r2SCAN+rVV10 run on BaHo2Te4 (space group Pnma, No. 62) finished: average QTAIM atomic volume of Ba = 28.4 Å^3, average QTAIM atomic volume of Ho = 17.4 Å^3, average QTAIM atomic volume of Te = 45.1 Å^3
r2SCAN+U+rVV10 run on Rb2VBr4 (space group I4/mmm, No. 139) finished: average QTAIM atomic volume of Rb = 29.2 Å^3, average QTAIM atomic volume of V = 12.1 Å^3, average QTAIM atomic volume of Br = 38.8 Å^3
r2SCAN meta-GGA run on LiScPdAl (space group F-43m, No. 216) finished: average QTAIM atomic volume of Li = 3.4 Å^3, average QTAIM atomic volume of Sc = 11.7 Å^3, average QTAIM atomic volume of Pd = 31.4 Å^3, average QTAIM atomic volume of Al = 17.5 Å^3
r2SCAN+rVV10 run on KYMgSe3 (space group Cmcm, No. 63) finished: average QTAIM atomic volume of K = 22.4 Å^3, average QTAIM atomic volume of Y = 15.3 Å^3, average QTAIM atomic volume of Mg = 6.2 Å^3, average QTAIM atomic volume of Se = 41.5 Å^3
r2SCAN+rVV10 run on RbTlMoS4 (space group Cmcm) finished: average QTAIM atomic volume of Rb = 28.5 Å^3, average QTAIM atomic volume of Tl = 31.3 Å^3, average QTAIM atomic volume of Mo = 14.8 Å^3, average QTAIM atomic volume of S = 34.6 Å^3
r2SCAN meta-GGA run on MgIr2Si (space group Fm-3m, No. 225) finished: average QTAIM atomic volume of Mg = 4.3 Å^3, average QTAIM atomic volume of Ir = 19.7 Å^3, average QTAIM atomic volume of Si = 9.7 Å^3
r2SCAN meta-GGA run on Ba3In2Al2 (space group C2/m) finished: average QTAIM atomic volume of Ba = 33.0 Å^3, average QTAIM atomic volume of In = 47.5 Å^3, average QTAIM atomic volume of Al = 31.4 Å^3
r2SCAN+U+rVV10 run on Mo2SbO8 (space group P-3m1) finished: average QTAIM atomic volume of Mo = 11.1 Å^3, average QTAIM atomic volume of Sb = 10.7 Å^3, average QTAIM atomic volume of O = 17.2 Å^3